L12 TaRh₃ / LDA / cell volume V (4 atoms): 55.95 Å³ / volume per atom: 13.99 Å³
Lu2Rh9B6 (space group P6/mmm) / r2SCAN / cell volume V (17 atoms): 226.3 Å³